Simulation summary

MoMnFe2 (F-43m) / r²SCAN / formation energy 0.2 eV per atom